Cs$_3$MnCl$_5$ (cesium manganese chloride) (I4/mcm, tetragonal) was studied in r2SCAN+U+rVV10, where its unit cell volume equals 1216 Å³ and its number of atoms in the cell equals 36. Within PBEsol, ZnInPS (R3m, rhombohedral) is found to have a unit cell volume (hexagonal axes) of 270.4 Å³ and a number of formula units Z of 3. Within MS0, TaN (tantalum nitride) (Pm$\bar{3}$m, cubic) is found to have a unit cell volume (6 atoms) of 75.00 Å³ and a volume per atom of 12.50 Å³. intermetallic BaMg$_2$AuZn (I4mm, tetragonal) was studied in PET-MAD-S 1.6 (machine-learned potential), where its unit cell volume equals 255.9 Å³, its number of formula units Z equals 2 and its volume per atom equals 25.59 Å³. 1T-ZrS$_2$ was studied in r2SCAN+D4, where its unit cell volume equals 69.63 Å³ and its number of formula units Z equals 1. Within HSE06+D3(BJ), Sn2GeSSe5 (P3m1) is found to have a unit cell volume of 207.4 Å³ and a number of atoms in the cell of 9. Ca$_3$Sc$_2$Si$_3$O$_{12}$ garnet was studied in r2SCAN, where its unit cell volume equals 1835 Å³ and its number of formula units Z equals 8. intermetallic YScRuIr (F$\bar{4}$3m, cubic) was studied in r2SCAN, where its unit cell volume equals 288.2 Å³ and its number of atoms in the cell equals 16.